| crystal | symmetry | method | result |
|---|---|---|---|
| ordered MgCuSn0.5Ge0.5 | P-4m2 | r²SCAN+rVV10 | density 5.61 g/cm³; energy above competing phases 45 meV/atom; cohesive energy 3.39 eV/atom; states at Fermi level 0.33 per eV per atom |
| Zn3SiAs2Se2 | P-4m2 | HSE06 | least vertical distance from the electrons' band to the next, near its edge, in HSE06, up to 5 eV 0.07 eV |
| Cr2Rh3 | I4/mmm | r²SCAN | plasma frequency 4.15 eV; rms Fermi velocity 3.00 ×10⁵ m/s; resistivity times mean free path 9.49 ×10⁻¹⁶ Ω m²; lowest plasma frequency 3.05 eV; highest plasma frequency 4.60 eV; resistivity times mean free path along best axis 7.96 ×10⁻¹⁶ Ω m² |
| Ba2AuAs | Fm-3m | SCAN | volume 31.6 Å³ per atom |